| formula | space group | method | result |
|---|---|---|---|
| In<sub>5</sub>PtZr | P4/mmm | LDA | unit cell volume (Z = 1) 148.2 Å³ |
| LuCaNaF<sub>6</sub> | P3 | r²SCAN0 | conventional cell volume (Z = 1) 105.1 Å³ |
| SrGe2 | P-3m1 | r2SCAN | unit-cell volume (Z = 1) 76.08 Å³ |
| AlCuCo<sub>6</sub> | P4/mmm | MACE-MPA-0 (machine-learned potential) | unit cell volume (8 atoms) 90.56 Å³ |